r2SCAN+U predicts that Li7 Mn9 O32 Rh7 (space group No. 1) has a unit cell volume of 569.8 Å³ and a number of formula units Z of 1.
HSE gives Ge2 Si1 Sn1 (space group No. 122) a cell volume V of 394.6 Å³, a number of formula units Z of 4 and a volume per atom of 24.66 Å³.
r2SCANh gives Ag1 Ga14 In1 O24 (space group No. 1) a unit cell volume of 432.4 Å³ and a number of formula units Z of 1.
GGA-PBEsol predicts that LaPdGaSn (space group R3m) has a unit cell volume (hexagonal axes) of 272.1 Å³ and a number of formula units Z of 3.
r²SCAN gives Ag1 La7 Pt2 (space group No. 127) a cell volume of 627.0 Å³ and a number of formula units Z of 2.
PET-OMAD-S (machine-learned potential) predicts that Ga1 P3 Y2 (space group No. 187) has a conventional cell volume of 123.3 Å³ and a number of formula units Z of 1.
r²SCAN gives SrPtAgGe2 (space group I-4m2) a cell volume of 205.6 Å³ and a number of formula units Z of 2.
GGA-PBEsol gives InAlAsSb (space group Pmm2) a cell volume V of 113.6 Å³, a number of atoms in the cell of 4 and a volume per atom of 28.40 Å³.
PET-OMat-S (machine-learned potential) predicts that 4H-Ag (space group P63/mmc) has a volume of the unit cell of 71.33 Å³ and a number of atoms in the cell of 4.
r²SCAN predicts that Ca3Ga3Ge2 (space group Cmcm) has a volume of the conventional unit cell (Z = 4) of 745.6 Å³.
r²SCAN predicts that Ga1 Pt2 Sn1 (space group No. 194) has a unit-cell volume of 140.6 Å³, a number of formula units Z of 2 and a volume per atom of 17.57 Å³.
MACE-MPA-0 (machine-learned potential) gives Ag3 Al6 Ni1 (space group No. 164) a unit cell volume (20 atoms) of 340.4 Å³.
r²SCAN gives Ag1 Ca4 N2 Sn1 (space group No. 38) a unit-cell volume (Z = 2) of 341.7 Å³.
DFT-LDA predicts that half-Heusler TiNiSi has a conventional cell volume (Z = 4) of 163.6 Å³.
SevenNet-0 (machine-learned potential) gives Y3ScO6 (space group R-3) a cell volume (hexagonal axes, Z = 6) of 869.9 Å³.
GGA-PBE predicts that Rb2SrCaBr6 (space group P21/c) has a volume of the unit cell of 766.2 Å³ and a number of formula units Z of 2.